Calculations on Pd8Ga2Ge (Immm, No. 71) with r2SCAN yield a ρλ product along the least favorable axis of 16.6 ×10⁻¹⁶ Ω m².
Calculations on Rb2KNpF6 (P2_1/c, No. 14) with r²SCAN shifted to the HSE06 gap yield a n at 589 nm along the indicatrix axis 15° from the crystallographic c axis of 1.46, a n (E ∥ b, λ = 589 nm) of 1.46 and a n(589 nm) at 49° from the a axis of 1.50.
Calculations on C2/m HgCdO2(11-1) on P-4m2 InGaP2(100) [zincblende (110)] with r²SCAN+rVV10 with HSE06 band edges yield a band offset VBM(HgCdO2) − VBM(InGaP2) of -1.32 eV and a band offset CBM(HgCdO2) − CBM(InGaP2) of -1.25 eV.
Calculations on BaRhAgSb2 (P4/nmm, No. 129) with r²SCAN+rVV10 yield a 5d-projected local density of states at the Fermi level per eV per barium atom of 0.24, a 4d-projected local density of states at the Fermi level per eV per rhodium atom of 0.54, a 4d-projected local density of states at the Fermi level per eV per silver atom of 0.062, a 5s-projected local density of states at the Fermi level per eV per antimony atom of 0.047 and a 5p-projected local density of states at the Fermi level per eV per antimony atom of 0.42.
Calculations on electrons as charge carriers in PtBe5 (F-43m, No. 216) with r²SCAN with spin–orbit coupling (remark: The undoped crystal's own electrons and holes change the coefficient by 10 μV/K or more up to 10¹⁹ per cm³ at 300 K, up to 10²⁰ at 600 K and up to 10²¹ at 900 K, and the second set's often at heavier doping and lower temperature too. Those values, of which some even have their sign reversed, hang on the gap, and on giving electrons and holes the same relaxation time. HSE06 gives these bands a gap of 0.31 eV) yield a Seebeck coefficient at 900 K and a carrier concentration of 1e+18 cm⁻³ of 79 uV/K, a Seebeck coefficient at 900 K and a carrier concentration of 1e+19 cm⁻³ of 73 uV/K, a Seebeck coefficient at 900 K and a carrier concentration of 1e+20 cm⁻³ of 14 uV/K and a Seebeck coefficient at 900 K and a carrier concentration of 1e+21 cm⁻³ of -151 uV/K.
Calculations on VCoP2 (Pmc2_1, No. 26) with r2SCAN yield a density of states at the Fermi level of 0.30 per eV per atom.
With r2SCAN, we obtain for Nb5Ni4P4 (I4/m, No. 87) an atomic volume of 13 Å^3/atom.
With PBEsol, we obtain for ordered Hg0.75Zn0.25Se0.25S0.25Te0.5 (Amm2, No. 38) a Hill shear modulus of 15.45 GPa, a Young's modulus (Voigt–Reuss–Hill average) of 42.02 GPa, a maximum zone-centre vibrational frequency of the computational cell of 236.9 cm^-1, a ΔH_mix relative to Hg3ZnSe2Te2 (Amm2) and Hg3ZnS2Te2 (Amm2) of -3.186 meV per atom, a polycrystalline Poisson's ratio ν (Hill average) of 0.360 and a longitudinal sound speed in the polycrystalline material of 3.087 km/s.